First-principles data

Sr3Rh3Cu8 (space group Immm, no. 71)
functional: DFT (r2SCAN)
volume-normalised absorption cross-section of a small spherical particle in water over 400–700 nm: 19 μm²/μm³
volume-normalised absorption cross-section of a small spherical particle in water over 700–1350 nm: 6.2 μm²/μm³

BaScAu2Sb2 (space group P-3m1)
functional: r2SCAN+rVV10
volume-normalised absorption cross-section of a small spherical particle in water over 400–700 nm: 16 μm²/μm³
volume-normalised absorption cross-section of a small spherical particle in water over 700–1350 nm: 4.3 μm²/μm³

Sc3Ru3SiAs2 (space group P-62m, no. 189)
functional: DFT (r2SCAN)
volume-normalised absorption cross-section of a small spherical particle in water over 400–700 nm: 11 μm²/μm³
volume-normalised absorption cross-section of a small spherical particle in water over 700–1350 nm: 4.7 μm²/μm³

Ta2MnFe3 (space group R-3m, no. 166)
functional: DFT (r2SCAN)
volume-normalised absorption cross-section of a small spherical particle in water over 400–700 nm: 11 μm²/μm³
volume-normalised absorption cross-section of a small spherical particle in water over 700–1350 nm: 3.2 μm²/μm³

V6NiPt (space group Pm-3)
functional: DFT (r2SCAN)
volume-normalised absorption cross-section of a small spherical particle in water over 400–700 nm: 11 μm²/μm³
volume-normalised absorption cross-section of a small spherical particle in water over 700–1350 nm: 2.6 μm²/μm³

Fe2PtAl (space group F-43m, no. 216)
functional: DFT (r2SCAN)
volume-normalised absorption cross-section of a small spherical particle in water over 400–700 nm: 17 μm²/μm³
volume-normalised absorption cross-section of a small spherical particle in water over 700–1350 nm: 6.0 μm²/μm³

CeAm2O6 (space group P-3m1, no. 164)
functional: DFT (r2SCAN)
volume-normalised absorption cross-section of a small spherical particle in water over 400–700 nm: 6.9 μm²/μm³
volume-normalised absorption cross-section of a small spherical particle in water over 700–1350 nm: 12 μm²/μm³

Ba2BiZnO5 (space group Cmc21, no. 36)
functional: DFT (r2SCAN)
volume-normalised absorption cross-section of a small spherical particle in water over 400–700 nm: 4.1 μm²/μm³
volume-normalised absorption cross-section of a small spherical particle in water over 700–1350 nm: 0.98 μm²/μm³

KCuTiSeS2 (space group P21/m)
functional: DFT (r2SCAN)
volume-normalised absorption cross-section of a small spherical particle in water over 400–700 nm: 13 μm²/μm³
volume-normalised absorption cross-section of a small spherical particle in water over 700–1350 nm: 2.5 μm²/μm³

Y2CuAu3Ge4 (space group P-4m2, no. 115)
functional: DFT (r2SCAN)
volume-normalised absorption cross-section of a small spherical particle in water over 400–700 nm: 15 μm²/μm³
volume-normalised absorption cross-section of a small spherical particle in water over 700–1350 nm: 4.9 μm²/μm³

Zr2Tc (space group Cmcm, no. 63)
functional: DFT (r2SCAN)
volume-normalised absorption cross-section of a small spherical particle in water over 400–700 nm: 9.9 μm²/μm³
volume-normalised absorption cross-section of a small spherical particle in water over 700–1350 nm: 5.2 μm²/μm³

Ba2IrCu (space group Amm2, no. 38)
functional: DFT (r2SCAN)
volume-normalised absorption cross-section of a small spherical particle in water over 400–700 nm: 16 μm²/μm³
volume-normalised absorption cross-section of a small spherical particle in water over 700–1350 nm: 6.8 μm²/μm³

YScRh2 (space group P4/mmm)
functional: DFT (r2SCAN)
volume-normalised absorption cross-section of a small spherical particle in water over 400–700 nm: 23 μm²/μm³
volume-normalised absorption cross-section of a small spherical particle in water over 700–1350 nm: 6.1 μm²/μm³

LaRh2Ga5 (space group Immm, no. 71)
functional: DFT (r2SCAN)
volume-normalised absorption cross-section of a small spherical particle in water over 400–700 nm: 19 μm²/μm³
volume-normalised absorption cross-section of a small spherical particle in water over 700–1350 nm: 5.5 μm²/μm³

YPo (space group Fm-3m, no. 225)
functional: r2SCAN+rVV10
volume-normalised absorption cross-section of a small spherical particle in water over 400–700 nm: 21 μm²/μm³
volume-normalised absorption cross-section of a small spherical particle in water over 700–1350 nm: 18 μm²/μm³

BaPd2Al3 (space group Cmcm, no. 63)
functional: DFT (r2SCAN)
volume-normalised absorption cross-section of a small spherical particle in water over 400–700 nm: 20 μm²/μm³
volume-normalised absorption cross-section of a small spherical particle in water over 700–1350 nm: 6.5 μm²/μm³

Y4TlIn3 (space group P4/mmm)
functional: DFT (r2SCAN)
volume-normalised absorption cross-section of a small spherical particle in water over 400–700 nm: 15 μm²/μm³
volume-normalised absorption cross-section of a small spherical particle in water over 700–1350 nm: 3.8 μm²/μm³

TaNbCrMn (space group P4mm)
functional: DFT (r2SCAN)
volume-normalised absorption cross-section of a small spherical particle in water over 400–700 nm: 7.7 μm²/μm³
volume-normalised absorption cross-section of a small spherical particle in water over 700–1350 nm: 4.6 μm²/μm³

YCdZn (space group P-62m, no. 189)
functional: DFT (r2SCAN)
volume-normalised absorption cross-section of a small spherical particle in water over 400–700 nm: 19 μm²/μm³
volume-normalised absorption cross-section of a small spherical particle in water over 700–1350 nm: 5.8 μm²/μm³

PrCoGe3 (space group I4mm, no. 107)
functional: DFT (r2SCAN)
volume-normalised absorption cross-section of a small spherical particle in water over 400–700 nm: 12 μm²/μm³
volume-normalised absorption cross-section of a small spherical particle in water over 700–1350 nm: 3.4 μm²/μm³

Sc3ZrB8 (space group P6/mmm, no. 191)
functional: DFT (r2SCAN)
volume-normalised absorption cross-section of a small spherical particle in water over 400–700 nm: 12 μm²/μm³
volume-normalised absorption cross-section of a small spherical particle in water over 700–1350 nm: 13 μm²/μm³

Ta2NiSe6 (space group C2/m, no. 12)
functional: r2SCAN+rVV10
volume-normalised absorption cross-section of a small spherical particle in water over 400–700 nm: 10 μm²/μm³
volume-normalised absorption cross-section of a small spherical particle in water over 700–1350 nm: 4.6 μm²/μm³

Cu7Ag (space group Cmmm, no. 65)
functional: DFT (r2SCAN)
volume-normalised absorption cross-section of a small spherical particle in water over 400–700 nm: 28 μm²/μm³
volume-normalised absorption cross-section of a small spherical particle in water over 700–1350 nm: 0.97 μm²/μm³

Rh3As2 (space group P21/m, no. 11)
functional: DFT (r2SCAN)
volume-normalised absorption cross-section of a small spherical particle in water over 400–700 nm: 13 μm²/μm³
volume-normalised absorption cross-section of a small spherical particle in water over 700–1350 nm: 4.9 μm²/μm³